We ran r2SCAN on tetragonal Ga1 Ni6 Ti1 (P4/mmm) and found that its J_s is 0.075 T and its spin polarisation at the Fermi level is -70 %.

We ran r2SCAN on the neutral aluminum vacancy in tetragonal Al8 Fe4 Ho1 (I4/mmm) (8i, frac. coords. 0.34 0 0, μ_Al at the Al-rich limit) and found that its E_form is 2.35 eV.

When InSn5Se6 (C2/m) is calculated with r2SCAN+rVV10, the main component V_zz of the EFG tensor at In is -0.72 ×10²¹ V/m², the In-site field-gradient asymmetry parameter is 0.13, the magnitude of C_Q(In) is 13.5 MHz and the highest ν_NQR(In) is 2.24 MHz.

We ran r2SCAN on melt-quenched amorphous (ZrO₂)₀.₆₃₉(La₂O₃)₀.₁₉(Y₂O₃)₀.₁₇ (remark: a learned potential made the glass) and found that its static dielectric constant is 23.180.